Compound; Symmetry; Method; Unit cell volume [Å³]; Number of formula units Z
CsScCdBr6; #149; HSE06 hybrid DFT; 357.0; 1